First-principles data

B3CaFeO7 in Cmme by PBE+U → unit cell volume (48 atoms) 438.7 Å³